Simulation summary

We ran DFT (r2SCAN) on Ca2Zr3O8 (C2/m) and found that its root-mean-square displacement of calcium atoms along a at 298 K is 0.078 Å, its Ca rms displacement from equilibrium along b, ⟨u_b²⟩^(1/2), at 298 K is 0.082 Å, its u_rms of Ca along c at 298 K is 0.087 Å, its root-mean-square displacement of zirconium atoms along a at 298 K is 0.079 Å, its Zr rms displacement from equilibrium along b, ⟨u_b²⟩^(1/2), at 298 K is 0.067 Å and its u_rms of Zr along c at 298 K is 0.067 Å.
When LiCu2AsS4 (I-42m) is calculated with DFT (r2SCAN), the u_rms of Li along c at 298 K is 0.158 Å, the root-mean-square displacement of lithium perpendicular to the c axis at 298 K is 0.141 Å, the u_rms of Cu along c at 298 K is 0.125 Å, the root-mean-square displacement of copper perpendicular to the c axis at 298 K is 0.127 Å, the u_rms of As along c at 298 K is 0.084 Å and the root-mean-square displacement of arsenic perpendicular to the c axis at 298 K is 0.090 Å.
We ran DFT (r2SCAN) on Ag3SnP7 (P21/m) and found that its root-mean-square displacement of silver atoms along a at 298 K is 0.103 Å, its Ag rms displacement from equilibrium along b, ⟨u_b²⟩^(1/2), at 298 K is 0.125 Å, its u_rms of Ag along c at 298 K is 0.097 Å, its root-mean-square displacement of tin atoms along a at 298 K is 0.088 Å, its Sn rms displacement from equilibrium along b, ⟨u_b²⟩^(1/2), at 298 K is 0.089 Å and its u_rms of Sn along c at 298 K is 0.086 Å.
When FeGa3 (P42/mnm) is calculated with DFT (r2SCAN), the u_rms of Fe along c at 298 K is 0.062 Å, the root-mean-square displacement of iron perpendicular to the c axis at 298 K is 0.057 Å, the u_rms of Ga along c at 298 K is 0.091 Å and the root-mean-square displacement of gallium perpendicular to the c axis at 298 K is 0.084 Å.